At the r2SCAN level, ruthenium-99 Mössbauer spectra of CaSnRuO<sub>6</sub> (#163) shows a Ru IS vs. Ru metal of 0.30 mm/s, an eQV_zz(Ru) of 0.29 mm/s, an EFG tensor eigenvalue V<sub>zz</sub> for Ru of 3.73 ×10²¹ V/m² and a (V<sub>xx</sub> − V<sub>yy</sub>)/V<sub>zz</sub> at the Ru site of 0.00.
According to r2SCAN, ruthenium-99 Mössbauer spectra of Sc<sub>4</sub>RuPd<sub>3</sub> (#123) has a Ru IS vs. Ru metal of -0.06 mm/s, an eQV_zz(Ru) of 0.45 mm/s, an EFG tensor eigenvalue V<sub>zz</sub> for Ru of 5.83 ×10²¹ V/m² and a (V<sub>xx</sub> − V<sub>yy</sub>)/V<sub>zz</sub> at the Ru site of 0.00.